{"compound": "Zn3HfS5", "space_group": "P3m1", "method": "r²SCAN+rVV10", "unit-cell volume (36 atoms) [Å³]": 737.6}
{"compound": "LiCuSc2Se4", "space_group": "I-42m", "method": "DFT-r2SCAN", "unit-cell volume [Å³]": 402.7, "number of atoms in the cell": 16, "volume per atom [Å³]": 25.17}
{"compound": "Au8ZnAl2", "space_group": "P-1", "method": "DFT-PBEsol", "unit-cell volume [Å³]": 183.9, "number of formula units Z": 1}
{"compound": "TaNbO5", "space_group": "P21/m", "method": "DFT-PBEsol", "unit-cell volume (14 atoms) [Å³]": 193.6}
{"compound": "LaS", "space_group": "I4/mmm", "method": "PET-OMAD-S (machine-learned potential)", "unit-cell volume (4 atoms) [Å³]": 98.81}
{"compound": "RuOs3GeSn3", "space_group": "P1", "method": "DFT-PBE", "unit-cell volume (Z = 1) [Å³]": 139.5}
{"compound": "Hf3Si3N8", "space_group": "R3", "method": "DFT-PBEsol", "unit-cell volume (hexagonal axes, 42 atoms) [Å³]": 481.6, "volume per atom [Å³]": 11.47}
{"compound": "Zr2Mn3Ni", "space_group": "R-3m", "method": "DFT-r2SCAN", "unit-cell volume (hexagonal axes, Z = 3) [Å³]": 287.6}
{"compound": "Sr2CoB2O6", "space_group": "P21/c", "method": "PBE+U", "unit-cell volume [Å³]": 286.2, "number of formula units Z": 2}
{"compound": "Pb3Ti2SiO9", "space_group": "P4/mmm", "method": "MACE-MPA-0 (machine-learned potential)", "unit-cell volume (15 atoms) [Å³]": 179.9}
{"compound": "ordered In0.5Ga0.375Al0.125N", "space_group": "Pm", "method": "PET-OMat-S+D3(BJ) (machine-learned potential)", "unit-cell volume (16 atoms) [Å³]": 214.5, "volume per atom [Å³]": 13.41}
{"compound": "calcium monocarboaluminate (Ca4Al2(CO3)(OH)12·5H2O)", "method": "r²SCAN+rVV10", "unit-cell volume [Å³]": 414.0, "number of atoms in the cell": 49, "volume per atom [Å³]": 8.450}
{"compound": "rock-salt VC", "method": "LAK", "unit-cell volume (Z = 4) [Å³]": 72.89, "volume per atom [Å³]": 9.111}
{"compound": "MnFeCo6", "space_group": "P4/mmm", "method": "DFT-PBEsol", "unit-cell volume (8 atoms) [Å³]": 82.04}
{"compound": "VNiGe", "space_group": "P21/m", "method": "DFT-r2SCAN", "unit-cell volume [Å³]": 75.28, "number of formula units Z": 2}
{"compound": "HgGeCl6", "space_group": "R-3", "method": "r²SCAN+D3(BJ)", "unit-cell volume (hexagonal axes, 24 atoms) [Å³]": 554.9}
{"compound": "AlIn", "space_group": "P4/mmm", "method": "DFT-PBE", "unit-cell volume [Å³]": 44.36, "number of formula units Z": 1}
{"compound": "SnZr2Se3Te3", "space_group": "P3m1", "method": "rev-vdW-DF2", "unit-cell volume (9 atoms) [Å³]": 250.8, "volume per atom [Å³]": 27.86}
{"compound": "NbMoSe2Te2", "space_group": "P3m1", "method": "rev-vdW-DF2", "unit-cell volume (Z = 1) [Å³]": 141.1, "volume per atom [Å³]": 23.52}
{"compound": "O1-LiTiS2", "method": "r²SCAN+rVV10", "unit-cell volume [Å³]": 63.60, "number of formula units Z": 1, "volume per atom [Å³]": 15.90}
{"compound": "CsNiF3", "space_group": "Pm-3m", "method": "DFT-PBEsol", "unit-cell volume (Z = 1) [Å³]": 71.19}
{"compound": "Heusler Ni2TiGa", "space_group": "Fm-3m", "method": "DFT-r2SCAN", "unit-cell volume [Å³]": 198.4, "number of atoms in the cell": 16}
{"compound": "C15b HfNi5", "method": "DFT-PBE", "unit-cell volume [Å³]": 297.6, "number of formula units Z": 4}
{"compound": "Y3ZnN", "space_group": "P4/mmm", "method": "WC", "unit-cell volume [Å³]": 101.1, "number of atoms in the cell": 5}
{"compound": "Al", "space_group": "Fm-3m", "method": "DFT-PBEsol", "unit-cell volume (4 atoms) [Å³]": 64.71, "volume per atom [Å³]": 16.18}
{"compound": "2H-AlP", "method": "DFT-PBEsol", "unit-cell volume [Å³]": 81.88, "number of atoms in the cell": 4}
{"compound": "CaVP4O12", "space_group": "C2/c", "method": "r²SCAN+U", "unit-cell volume (Z = 4) [Å³]": 946.8}
{"compound": "BaPdSn", "space_group": "P4/nmm", "method": "DFT-r2SCAN", "unit-cell volume [Å³]": 180.6, "number of atoms in the cell": 6}
{"compound": "AgBO2", "space_group": "C2/c", "method": "MACE-MPA-0+D3(BJ) (machine-learned potential)", "unit-cell volume [Å³]": 199.0, "number of atoms in the cell": 16}
{"compound": "AuZn2Ge", "space_group": "P4/mmm", "method": "PET-OMAD-S (machine-learned potential)", "unit-cell volume (Z = 1) [Å³]": 63.77}
{"compound": "Mg2Ga7Al2", "space_group": "P-1", "method": "DFT-r2SCAN", "unit-cell volume (11 atoms) [Å³]": 209.6}
{"compound": "TiPtSi", "space_group": "F-43m", "method": "PET-OMAD-S (machine-learned potential)", "unit-cell volume (Z = 4) [Å³]": 199.3}